Ga2SrSe2Te2 (space group Cccm); HSE06; unit cell volume: 860.6 Å³; number of atoms in the cell: 28
tin copper oxide SnCuO2 (space group P2_1/m); PBEsol; unit cell volume (Z = 2): 103.8 Å³; volume per atom: 12.97 Å³
magnesium lutetium oxide MgLu2O4 (space group I4/mmm); r2SCAN; unit cell volume: 160.8 Å³; number of atoms in the cell: 14
GeS2 (space group Pnnm); vdW-DF2; unit cell volume (Z = 2): 150.0 Å³